Simulation summary

When C4H4N2NiO10V4 [Cmcm] is calculated with r2SCAN+rVV10, the average volume of nickel atoms by Bader partitioning is 8.2 Å3, the average volume of vanadium atoms by Bader partitioning is 7.6 Å3, the average volume of carbon atoms by Bader partitioning is 9.6 Å3, the average volume of oxygen atoms by Bader partitioning is 15.2 Å3, the average volume of nitrogen atoms by Bader partitioning is 12.4 Å3 and the average volume of hydrogen atoms by Bader partitioning is 5.1 Å3.
When the gallium phosphide (001)–titanium nitride interface is calculated with r2SCAN with HSE06 band edges (remark: this method failed a lab check: a barrier's change between two contacts on one III–V crystal; this method failed a lab check: a barrier's change between two nitrides or other such compounds on Si or Ge), the Ec − EF at the interface is 1.14 eV and the EF − Ev at the interface is 1.09 eV.
When the (110) surface of olivine GeNaO4Y (2 O termination above GeO2) is calculated with r2SCAN meta-GGA, the surface energy per unit area is 1.49 J m-2.
When C2K2MgO6 [R-3m] is calculated with vdW-DF3-opt2, the C33 is 65.0 GPa, the C44 is 8.8 GPa and the C66 is 61.0 GPa.
We ran r2SCAN+rVV10 on Br2Dy2Ge [P-3m1] and found that its energy separation ΔE to the next valence band is 0.00 eV.
When BrNaO6Pd [P312] is calculated with DFT (PBEsol), the conduction-band effective mass is 1.32 m0.
When CaCu2F11 [I4/mcm] is calculated with r2SCAN meta-GGA, the average volume of calcium atoms by Bader partitioning is 11.5 Å3, the average volume of copper atoms by Bader partitioning is 7.0 Å3 and the average volume of fluorine atoms by Bader partitioning is 13.8 Å3.
When La2Rh2Sn [C2/c] is calculated with r2SCAN meta-GGA, the volume per atom is 23.5 Å³ per atom.
We ran r2SCAN+rVV10 on amorphous Ti39Y35Zr26 oxide (remark: a learned potential made the glass) and found that its k_min(300 K) in the Cahill-Pohl model is 1.1 W/mK, its Cahill minimum lattice thermal conductivity κ_min at high temperature is 1.3 W/mK, its longitudinal acoustic velocity is 6.08 km/s and its shear wave velocity is 3.11 km/s.
We ran r2SCAN+rVV10 with HSE06 band edges on Cl on the O site in O2Te [C2/c] (under the most favorable growth conditions for the defect) (remark: further charges may be stable) and found that its E_f(q = +1, EF = E_VBM) is 0.00 eV, its E_f(q = 0, EF = E_VBM) is 2.32 eV and its E_f(q = -1, EF = E_VBM) is 4.60 eV.
We ran r2SCAN meta-GGA on Ag6Sn [R-3m] and found that its volume-normalized absorption cross section of a small nanosphere in water (400–700 nm) is 21 μm²/μm³ and its volume-normalized absorption cross section of a small nanosphere in water (700–1350 nm) is 3.4 μm²/μm³.
We ran r2SCAN meta-GGA on Ti2IrPdGa2 [P-6m2] and found that its ρλ along the worst axis is 18.1 ×10⁻¹⁶ Ω m².
When AgBiS3Sr [P21/m] is calculated with vdW-DF3-opt1 (remark: doubtful: it includes the strain energy of another functional's geometry), the formation enthalpy is -1.00 eV atom⁻¹.
We ran r2SCAN+U on MgO4Ti2 [P21] and found that its electric field gradient Vzz at Mg is -1.32 ×10²¹ V/m², its quadrupole asymmetry parameter for magnesium is 0.22, its absolute value of the nuclear quadrupole coupling constant of magnesium is 6.35 MHz and its frequency of the uppermost Mg NQR line is 1.89 MHz.
We ran r2SCAN meta-GGA on C4Hf5O [C2/m] and found that its volume-normalized absorption cross section of a small nanosphere in water (400–700 nm) is 17 μm²/μm³ and its volume-normalized absorption cross section of a small nanosphere in water (700–1350 nm) is 14 μm²/μm³.
When AsLa6P3Se2 [C2/m] is calculated with r2SCAN+rVV10, the interband part of Im ε(ω) at a photon energy of 3 eV is 5.9 and the interband part of Im ε(ω) at a photon energy of 5 eV is 7.8.